DFT (r2SCAN) run on Zr6Pd5Au (C2/m) finished: nearest neighbours (Zr–Pd) = 2.84 Å, nearest neighbours (Zr–Au) = 2.92 Å
DFT (r2SCAN) run on Hf2Fe3Ge (R-3m) finished: nearest neighbours (Fe–Fe) = 2.48 Å, nearest neighbours (Fe–Ge) = 2.51 Å, nearest neighbours (Hf–Fe) = 2.90 Å
r²SCAN+U run on AcFeSbO6 (P-31c) finished: nearest neighbours (Fe–O) = 1.95 Å, nearest neighbours (Sb–O) = 1.98 Å, nearest neighbours (Ac–O) = 2.54 Å
DFT (r2SCAN) run on MgRu3Si2 (P4/mmm) finished: nearest neighbours (Ru–Si) = 2.44 Å, nearest neighbours (Mg–Ru) = 2.73 Å
r²SCAN+U run on RaMnO2Br (Cmcm) finished: nearest neighbours (Mn–O) = 1.89 Å, nearest neighbours (Ra–O) = 2.80 Å, nearest neighbours (Mn–Br) = 3.27 Å
r²SCAN+rVV10 run on K2CeCdS4 (P2/m) finished: nearest neighbours (Ce–S) = 2.72 Å, nearest neighbours (Cd–S) = 2.74 Å, nearest neighbours (K–S) = 3.10 Å
r²SCAN+rVV10 run on Cs3Pu2ZrSe6 (C2/m) finished: nearest neighbours (Zr–Se) = 2.75 Å, nearest neighbours (Pu–Se) = 2.94 Å, nearest neighbours (Cs–Se) = 3.51 Å
DFT (r2SCAN) run on Sc8Ru2In (Imm2) finished: nearest neighbours (Sc–Ru) = 2.55 Å, nearest neighbours (Sc–In) = 2.85 Å
r²SCAN+rVV10 run on ordered Ba0.5Sr0.5PbBr4 (Pmmm) finished: nearest neighbours (Sr–Br) = 3.16 Å, nearest neighbours (Pb–Br) = 3.17 Å, nearest neighbours (Ba–Br) = 3.26 Å
r²SCAN+rVV10 run on SrAuVTe3 (P2_1/m) finished: nearest neighbours (Au–Te) = 2.73 Å, nearest neighbours (V–Te) = 2.78 Å, nearest neighbours (Sr–Te) = 3.30 Å
DFT (r2SCAN) run on OsO2 (P42/mnm) finished: nearest neighbours (Os–O) = 1.95 Å
DFT (r2SCAN) run on CaMg2Ga6 (P6/mmm) finished: nearest neighbours (Ga–Ga) = 2.44 Å, nearest neighbours (Mg–Ga) = 3.08 Å, nearest neighbours (Ca–Ga) = 3.12 Å
DFT (r2SCAN) run on MgNiZn11 (C2/m) finished: nearest neighbours (Ni–Zn) = 2.48 Å, nearest neighbours (Zn–Zn) = 2.51 Å, nearest neighbours (Mg–Zn) = 3.01 Å
DFT (r2SCAN) run on Ca2Rh2In (Immm) finished: nearest neighbours (Rh–Rh) = 2.57 Å, nearest neighbours (Rh–In) = 2.69 Å, nearest neighbours (Ca–Rh) = 3.06 Å
DFT (r2SCAN) run on V2Se3 (P-1) finished: nearest neighbours (V–Se) = 2.43 Å
r²SCAN+U run on Ti3O5(SO3) (P1) finished: nearest neighbours (S–O) = 1.52 Å, nearest neighbours (Ti–O) = 1.79 Å
r²SCAN+rVV10 run on RbAg2NbCl8 (P-1) finished: nearest neighbours (Nb–Cl) = 2.35 Å, nearest neighbours (Ag–Cl) = 2.50 Å, nearest neighbours (Rb–Cl) = 3.30 Å
DFT (r2SCAN) run on CoRh4 (R-3m) finished: nearest neighbours (Co–Rh) = 2.57 Å, nearest neighbours (Rh–Rh) = 2.67 Å
DFT (r2SCAN) run on CaFeN3 (Pmma) finished: nearest neighbours (N–N) = 1.16 Å, nearest neighbours (Fe–N) = 1.79 Å, nearest neighbours (Ca–N) = 2.49 Å
DFT (r2SCAN) run on CaMg2In9 (P4/mmm) finished: nearest neighbours (Mg–In) = 3.20 Å, nearest neighbours (In–In) = 3.22 Å, nearest neighbours (Ca–In) = 3.28 Å
r²SCAN+rVV10 run on TlBr3 (R-3) finished: nearest neighbours (Tl–Br) = 2.77 Å
DFT (r2SCAN) run on Ni6Zn5Ge (Cmmm) finished: nearest neighbours (Ni–Ge) = 2.42 Å, nearest neighbours (Ni–Zn) = 2.43 Å
r²SCAN+rVV10 run on Na2RaP2 (I4/mmm) finished: nearest neighbours (P–P) = 2.30 Å, nearest neighbours (Na–P) = 2.92 Å, nearest neighbours (Ra–P) = 3.50 Å
DFT (r2SCAN) run on Ca3Bi2O7 (Cmc2_1) finished: nearest neighbours (Bi–O) = 2.18 Å, nearest neighbours (Ca–O) = 2.27 Å
r²SCAN+rVV10 run on Ba2MnHfSe5 (Cmc2_1) finished: nearest neighbours (Mn–Se) = 2.44 Å, nearest neighbours (Hf–Se) = 2.60 Å, nearest neighbours (Ba–Se) = 3.16 Å
r²SCAN+rVV10 run on Te3Cl2 (P2_1/c) finished: nearest neighbours (Te–Cl) = 2.53 Å, nearest neighbours (Te–Te) = 2.68 Å
DFT (r2SCAN) run on Fe12Ge3As2 (R32) finished: nearest neighbours (Fe–Ge) = 2.41 Å, nearest neighbours (Fe–As) = 2.44 Å, nearest neighbours (Fe–Fe) = 2.49 Å
DFT (r2SCAN) run on Sr2Pt6BSb (R-3m) finished: nearest neighbours (Pt–B) = 2.11 Å, nearest neighbours (Pt–Sb) = 2.65 Å, nearest neighbours (Sr–Pt) = 3.14 Å
DFT (r2SCAN) run on La2Co2Zn15 (R-3m) finished: nearest neighbours (Co–Co) = 2.43 Å, nearest neighbours (Zn–Zn) = 2.49 Å, nearest neighbours (La–Co) = 3.18 Å
DFT (r2SCAN) run on Mg2Pd8As (Immm) finished: nearest neighbours (Pd–As) = 2.39 Å, nearest neighbours (Mg–Pd) = 2.71 Å, nearest neighbours (Pd–Pd) = 2.71 Å
r²SCAN+U+rVV10 run on HgInVCl6 (C2) finished: nearest neighbours (V–Cl) = 2.38 Å, nearest neighbours (In–Cl) = 2.51 Å, nearest neighbours (Hg–Cl) = 3.55 Å
r²SCAN+U run on CsSrTiF6 (Imma) finished: nearest neighbours (Ti–F) = 1.95 Å, nearest neighbours (Sr–F) = 2.36 Å, nearest neighbours (Cs–F) = 2.99 Å